Computed values

According to r²SCAN, CsLiPtF6 [P312] has a volume of the unit cell (Z = 1) of 160.0 Å³.
According to PBEsol, trigonal TaNb3CN3 [P3m1] has a cell volume V of 104.3 Å³, a number of atoms in the cell of 8 and a volume per atom of 13.04 Å³.
At the HSE06 level, tetragonal TaNi [P4/nmm] shows a conventional cell volume of 56.93 Å³, a number of atoms in the cell of 4 and a volume per atom of 14.23 Å³.
According to r2SCANh, MgZnIn4Ge2N8 [P-4] has a unit-cell volume of 212.8 Å³ and a number of formula units Z of 1.
According to r²SCAN, orthorhombic CaMgZn2Se4 [Amm2] has a volume of the unit cell of 444.8 Å³ and a number of atoms in the cell of 16.
At the r²SCAN level, NiSn2 [Fm-3m] shows a volume of the conventional unit cell of 240.8 Å³ and a number of atoms in the cell of 12.
According to r2SCAN+rVV10, trigonal CaPbTeO6 [P312] has a unit-cell volume (Z = 1) of 124.5 Å³.
At the r²SCAN level, 2H-NbSe2 [P63/mmc] shows a volume of the conventional unit cell (6 atoms) of 141.1 Å³.
At the PET-MAD-S 1.6 (machine-learned potential) level, Hg2Cd3SSe4 [R3m] shows a unit cell volume (hexagonal axes) of 855.0 Å³ and a number of formula units Z of 3.
According to MACE-MPA-0 (machine-learned potential), rhombohedral SiGe8C [R3m] has a cell volume V (hexagonal axes, Z = 3) of 623.1 Å³ and a volume per atom of 20.77 Å³.
At the r2SCAN+rVV10 level, triclinic C14H11CrNO2 [P-1] shows a cell volume of 551.0 Å³ and a number of formula units Z of 2.
According to r²SCAN, orthorhombic ZrTiSb [Pnma] has a volume of the conventional unit cell (Z = 4) of 247.9 Å³ and a volume per atom of 20.66 Å³.
At the PBEsol level, tetragonal LaGa2 [I41/amd] shows a cell volume V (Z = 4) of 276.2 Å³.
At the r²SCAN level, orthorhombic Ti4MoGeSi2 [Imm2] shows a cell volume V of 241.0 Å³, a number of formula units Z of 2 and a volume per atom of 15.06 Å³.
According to r²SCAN, hexagonal CsBC [P63/mmc] has a unit-cell volume of 91.06 Å³, a number of atoms in the cell of 6 and a volume per atom of 15.18 Å³.
According to r²SCAN, tetragonal LaMnSi [P4/nmm] has a unit cell volume of 133.1 Å³ and a number of formula units Z of 2.
At the LDA level, cubic LiRbTe [F-43m] shows a conventional cell volume (12 atoms) of 439.2 Å³.
At the PBEsol level, rhombohedral Y2ZnPt3 [R-3m] shows a cell volume V (hexagonal axes, 18 atoms) of 323.7 Å³ and a volume per atom of 17.98 Å³.
According to r2SCAN+rVV10, C15H10ClFO [P-1] has a unit-cell volume (Z = 2) of 561.1 Å³.
According to PBEsol, tetragonal CsBe4As3 [P4/mmm] has a cell volume V (8 atoms) of 146.4 Å³.
According to r²SCAN, rhombohedral La2Ni16Al [R3m] has a volume of the unit cell (hexagonal axes, Z = 3) of 733.0 Å³ and a volume per atom of 12.86 Å³.
At the r²SCAN level, hexagonal Ba3Y [P-6m2] shows a conventional cell volume (4 atoms) of 207.8 Å³.
At the HSE06 level, tetragonal SrLaNi2N2 [P-4m2] shows a conventional cell volume (6 atoms) of 99.42 Å³.
According to r²SCAN, Li12BiSb3 [Pm-3m] has a cell volume V of 284.1 Å³ and a number of formula units Z of 1.
At the PET-MAD-S 1.6 (machine-learned potential) level, tetragonal LiZn2AlSe4 [I-4] shows a unit-cell volume (Z = 2) of 363.9 Å³.
According to MACE-MPA-0 (machine-learned potential), tetragonal Sn2Hg2ZnS5 [I-4m2] has a unit cell volume (Z = 2) of 554.6 Å³ and a volume per atom of 27.73 Å³.
According to PET-MAD-S 1.6 (machine-learned potential), tetragonal BaSrAu2P2 [I-4m2] has a unit-cell volume of 294.8 Å³ and a number of formula units Z of 2.
At the MACE-MPA-0 (machine-learned potential) level, Ti3NbO8 [Cmmm] shows a conventional cell volume of 236.7 Å³, a number of formula units Z of 2 and a volume per atom of 9.861 Å³.
At the PBE level, rhombohedral ScGaN2 [R-3m] shows a unit cell volume (hexagonal axes) of 128.0 Å³, a number of formula units Z of 3 and a volume per atom of 10.67 Å³.
According to r²SCAN, cubic MgNi2Sn [Fm-3m] has a conventional cell volume of 228.2 Å³ and a number of atoms in the cell of 16.
According to AM05, CuPt-ordered InGaP2 has a conventional cell volume (hexagonal axes, 12 atoms) of 278.9 Å³.
According to optPBE-vdW, triclinic SeICl [P1] has a volume of the unit cell (Z = 2) of 222.9 Å³.